Within DFT (r2SCAN), orthorhombic Y2GaS (#63) is found to have a volume of the conventional unit cell of 359.7 Å³, a number of atoms in the cell of 16 and a volume per atom of 22.48 Å³.
Within SevenNet-l3i5+D3(BJ) (machine-learned potential), Na2ZnHfO4 (C2/m) is found to have a unit cell volume of 184.9 Å³ and a number of formula units Z of 2.
cubic Ti2Rh6B (#225) was studied in hybrid DFT (HSE06), where its unit cell volume (36 atoms) equals 473.8 Å³.
rhombohedral ordered GaP0.5Sb0.5 (#160) was studied in DFT (PBEsol), where its unit cell volume (hexagonal axes) equals 581.0 Å³, its number of atoms in the cell equals 24 and its volume per atom equals 24.21 Å³.